Simulation summary

silver indium telluride in P-4m2, no. 115, holes in the valence band | r²SCAN+SOC (remark: The undoped crystal's own electrons and holes change the coefficient by 10 μV/K or more up to 10¹⁸ per cm³ at 300 K, up to 10¹⁹ at 600 K and up to 10²⁰ at 900 K, and the second set's often at heavier doping and lower temperature too. Those values, of which some even have their sign reversed, hang on the gap, and on giving electrons and holes the same relaxation time. r2SCAN usually makes a gap too narrow. HSE06 gives these bands a gap of 0.45 eV) | maximum power factor per unit relaxation time (PF/τ) at 300 K: 5.1 ×10¹⁰ W/(m K² s) | maximum power factor per unit relaxation time (PF/τ) at 600 K: 21 ×10¹⁰ W/(m K² s) | maximum power factor per unit relaxation time (PF/τ) at 900 K: 44 ×10¹⁰ W/(m K² s)
C10H10LiNO3 in C2, no. 5, free carriers (electrons) | HSE06+SOC | maximum power factor per unit relaxation time (PF/τ) at 300 K: 13 ×10¹⁰ W/(m K² s) | maximum power factor per unit relaxation time (PF/τ) at 600 K: 16 ×10¹⁰ W/(m K² s) | maximum power factor per unit relaxation time (PF/τ) at 900 K: 16 ×10¹⁰ W/(m K² s)
cadmium indium selenide in I-42m, no. 121, free carriers (electrons) | HSE06+SOC | maximum power factor per unit relaxation time (PF/τ) at 300 K: 1.5 ×10¹⁰ W/(m K² s) | maximum power factor per unit relaxation time (PF/τ) at 600 K: 4.1 ×10¹⁰ W/(m K² s) | maximum power factor per unit relaxation time (PF/τ) at 900 K: 7.4 ×10¹⁰ W/(m K² s)
ordered Sn0.5Ge0.5S in Pmc21, no. 26, free carriers (electrons) | HSE06+SOC | maximum power factor per unit relaxation time (PF/τ) at 300 K: 8.6 ×10¹⁰ W/(m K² s) | maximum power factor per unit relaxation time (PF/τ) at 600 K: 29 ×10¹⁰ W/(m K² s) | maximum power factor per unit relaxation time (PF/τ) at 900 K: 58 ×10¹⁰ W/(m K² s)
Sr4Ta2O9 in P63/m, no. 176, holes in the valence band | HSE06+SOC (remark: The holes are so heavy that they may hop rather than move in bands, which the calculation assumes) | maximum power factor per unit relaxation time (PF/τ) at 300 K: 10 ×10¹⁰ W/(m K² s) | maximum power factor per unit relaxation time (PF/τ) at 600 K: 9.6 ×10¹⁰ W/(m K² s) | maximum power factor per unit relaxation time (PF/τ) at 900 K: 9.4 ×10¹⁰ W/(m K² s)
Li2BaMg2Ge2 in R-3m, no. 166, free carriers (electrons) | HSE06+SOC | maximum power factor per unit relaxation time (PF/τ) for Seebeck magnitudes ≥ 100 μV/K at 600 K: 24 ×10¹⁰ W/(m K² s) | maximum power factor per unit relaxation time (PF/τ) for Seebeck magnitudes ≥ 100 μV/K at 900 K: 41 ×10¹⁰ W/(m K² s)
Mg6Se5S in C2/m, holes | r²SCAN+SOC | maximum power factor per unit relaxation time (PF/τ) at 300 K: 12 ×10¹⁰ W/(m K² s) | maximum power factor per unit relaxation time (PF/τ) at 600 K: 34 ×10¹⁰ W/(m K² s) | maximum power factor per unit relaxation time (PF/τ) at 900 K: 54 ×10¹⁰ W/(m K² s)
sodalite-type Mg4P6N12S, holes in the valence band | HSE06+SOC (remark: The holes are so heavy that they may hop rather than move in bands, which the calculation assumes) | maximum power factor per unit relaxation time (PF/τ) at 300 K: 20 ×10¹⁰ W/(m K² s) | maximum power factor per unit relaxation time (PF/τ) at 600 K: 25 ×10¹⁰ W/(m K² s) | maximum power factor per unit relaxation time (PF/τ) at 900 K: 26 ×10¹⁰ W/(m K² s)